Calculated properties

r²SCAN+rVV10 with HSE06 band edges run on SrBi2O4(100)/BaHfN2(001) interface finished: Ev(film) - Ev(substrate) = -2.91 eV, Ec(film) - Ec(substrate) = -1.52 eV
r²SCAN+rVV10 with HSE06 band edges run on FeP2(010)/CuInS2(103) interface finished: Ev(film) - Ev(substrate) = -0.573 eV, Ec(film) - Ec(substrate) = -0.147 eV
r²SCAN+rVV10 run on I-42d CuAlTe2(110) on I-42d CuGaTe2(110) finished: Ev(film) - Ev(substrate) = -0.22 eV
r²SCAN+rVV10 with HSE06 band edges run on CsF(100)/Ba2ZrO4(001) interface finished: Ev(film) - Ev(substrate) = -2.80 eV, Ec(film) - Ec(substrate) = -0.0639 eV
r²SCAN+rVV10 with HSE06 band edges run on Sr3SiO5(110)/MgTa2O6(101) interface finished: Ev(film) - Ev(substrate) = 0.835 eV, Ec(film) - Ec(substrate) = 2.00 eV
r²SCAN+rVV10 with HSE06 band edges run on cubic C(100)/Nb2O5(111) interface finished: Ev(film) - Ev(substrate) = 2.42 eV, Ec(film) - Ec(substrate) = 3.62 eV
r²SCAN+rVV10 with HSE06 band edges run on Fm-3m SrO(100) on Cmcm InPO4(011) finished: Ev(film) - Ev(substrate) = 1.49 eV, Ec(film) - Ec(substrate) = 1.73 eV
r²SCAN+rVV10 with HSE06 band edges run on LiO(11-20)/GaP(110) interface finished: Ev(film) - Ev(substrate) = -1.37 eV, Ec(film) - Ec(substrate) = 0.779 eV
r²SCAN+rVV10 with HSE06 band edges run on ScN(100)/HfGeO4(001) interface finished: Ev(film) - Ev(substrate) = 3.97 eV, Ec(film) - Ec(substrate) = -1.35 eV
r²SCAN+rVV10 with HSE06 band edges run on Fm-3m BaO(100) on Pbam Bi2Al4O9(001) finished: Ev(film) - Ev(substrate) = 0.0815 eV, Ec(film) - Ec(substrate) = -0.551 eV
r²SCAN+rVV10 with HSE06 band edges run on Fm-3m PbS(100) on I4/mmm Ca4As2O(001) finished: Ev(film) - Ev(substrate) = 0.37 eV
r²SCAN+rVV10 with HSE06 band edges run on F-43m BP(110) on R-3m RbPrSe2(10-14) (remark: 4f levels left out) finished: Ev(film) - Ev(substrate) = 0.97 eV, Ec(film) - Ec(substrate) = 0.41 eV
r²SCAN+rVV10 with HSE06 band edges run on BaSe(100)/NaScO2(10-14) interface finished: Ev(film) - Ev(substrate) = 1.75 eV, Ec(film) - Ec(substrate) = -1.37 eV
r²SCAN+rVV10 with HSE06 band edges run on Pnma CuSbS2(001) on P-4m2 Ga2AsP(001) [zincblende (100)] finished: Ev(film) - Ev(substrate) = -0.17 eV, Ec(film) - Ec(substrate) = -0.29 eV
r²SCAN+rVV10 with HSE06 band edges run on Pb2ZrTiO6(110) [perovskite (100)]/cubic CdS(100) interface finished: Ev(film) - Ev(substrate) = 0.0973 eV
r²SCAN+rVV10 with HSE06 band edges run on P63/mmc MnTe(11-20) on P-3m1 HfS2(0001) finished: Ev(film) - Ev(substrate) = 1.51 eV, Ec(film) - Ec(substrate) = 0.729 eV
r²SCAN+rVV10 with HSE06 band edges run on F-43m SiC(110) on P41212 TeO2(101) finished: Ev(film) - Ev(substrate) = 0.93 eV, Ec(film) - Ec(substrate) = -0.98 eV
r²SCAN+rVV10 with HSE06 band edges run on NaAlF4(010)/Ca2GeO4(010) interface finished: Ev(film) - Ev(substrate) = -2.56 eV, Ec(film) - Ec(substrate) = 1.28 eV
r²SCAN+rVV10 with HSE06 band edges run on NaScO2(10-14)/Ge(100) interface finished: Ev(film) - Ev(substrate) = -3.21 eV, Ec(film) - Ec(substrate) = 1.91 eV
r²SCAN+rVV10 with HSE06 band edges run on SrO(100)/AgYTe2(001) interface finished: Ev(film) - Ev(substrate) = -2.15 eV, Ec(film) - Ec(substrate) = 1.19 eV
r²SCAN+rVV10 with HSE06 band edges run on Si2CN4(100)/Li2ZrF6(10-10) interface finished: Ev(film) - Ev(substrate) = 4.27 eV, Ec(film) - Ec(substrate) = 1.05 eV
r²SCAN+rVV10 with HSE06 band edges run on BaSrTi2O6(100) [perovskite (110)]/LaTaO4(100) interface finished: Ev(film) - Ev(substrate) = 0.38 eV, Ec(film) - Ec(substrate) = -1.31 eV
r²SCAN+rVV10 with HSE06 band edges run on GaAs(110)/AlGaAs2(100) [zincblende (110)] interface (remark: not checked against measurements) finished: Ev(film) - Ev(substrate) = 0.30 eV, Ec(film) - Ec(substrate) = -0.14 eV [experiment: the interface of GaAs with Ga0.5Al0.5As: valence band offset 210 meV (GaAs's edge is the higher, deduced from modulation-doped p-channel heterojunction)]
r²SCAN+rVV10 with HSE06 band edges run on K3OI(110)/CaNb2O6(010) interface finished: Ev(film) - Ev(substrate) = 4.33 eV, Ec(film) - Ec(substrate) = 1.40 eV